Calculated properties

With r2SCAN, we obtain for Ta₃Cr₈Al intermetallic (P3m1, no. 156) a 400–700 nm absorption cross section per volume of a sphere in water in the small-particle limit of 8.2 μm²/μm³ and a 700–1350 nm absorption cross section per volume of a sphere in water in the small-particle limit of 3.1 μm²/μm³.
Calculations on manganese selenite (Pnma, no. 62) with r2SCAN+U yield a net spin moment of 0.00 μB per atom.
Calculations on a Ptᵢ center in amorphous Al₄₀O₆₀ (at.%) (avg. over sites) with HSE06 (remark: this method failed its lab check; a learned potential made the glass) yield a transition level ε(0/−) measured from the VBM of 4.80 eV, a transition level ε(0/−) measured down from the CBM of 0.67 eV, a transition level ε(2+/0) measured from the VBM of 2.23 eV and a transition level ε(2+/0) measured down from the CBM of 3.23 eV.
Calculations on ZrNiRuIn intermetallic (F4̄3m, no. 216) with r2SCAN yield a 400–700 nm absorption cross section per volume of a sphere in water in the small-particle limit of 12 μm²/μm³ and a 700–1350 nm absorption cross section per volume of a sphere in water in the small-particle limit of 5.3 μm²/μm³.